Calculated properties

Na4SnS4 (P-421c) | r2SCAN+rVV10 | volume of the unit cell (18 atoms) 417.6 Å³
Ba2AuZnGe2 (P-6m2) | r²SCAN | volume of the unit cell 168.4 Å³ | number of atoms in the cell 6
TaNi3 (P21/m) | MS2 | volume of the unit cell 189.6 Å³ | number of atoms in the cell 16
Al2NiTi (I4/mmm) | MACE-MPA-0 (machine-learned potential) | volume of the unit cell (8 atoms) 110.2 Å³
MoZrSi (P-62m) | r²SCAN | volume of the unit cell (Z = 3) 151.3 Å³
SnWS5 (I4mm) | GGA-PBE | volume of the unit cell (14 atoms) 474.6 Å³
In3Al2Ga2P7 (Imm2) | r²SCAN | volume of the unit cell (28 atoms) 630.7 Å³
In2RhCa (Cmcm) | r²SCAN | volume of the unit cell (16 atoms) 356.7 Å³